Calculations on HfNi2Si2 (I4/mmm) (at 5 GPa) with HSE06 yield a D(E) averaged from about 0.2 eV below to about 0.2 eV above EF of 0.332 states/eV per atom.